Simulation summary

We ran r2SCANh on NaLiS in P4/nmm and found that its magnetic moment is 0.00 μB per formula unit.
We ran PBEsol on TiMn2 in P63/mmc and found that its magnetic moment is 0.00 μB per formula unit.
We ran PBEsol on TiRuAl in No. 107 (remark: another spin order may be lower) and found that its magnetic moment is 0.65 μB per formula unit.
When Tl2Ca2Te3 in No. 166 is calculated with r²SCAN, the magnetic moment is 0.00 μB per formula unit.
When V2CCl2 in No. 164 is calculated with r²SCAN, the magnetic moment is 0.00 μB per formula unit.
When TiAl2Si in No. 119 is calculated with r²SCAN, the magnetic moment is 0.00 μB per formula unit.
When Li2CaS2 in No. 164 is calculated with r2SCAN+rVV10, the magnetic moment is 0.00 μB per formula unit.
When LaPt in No. 221 is calculated with r²SCAN, the magnetic moment is 0.00 μB per formula unit.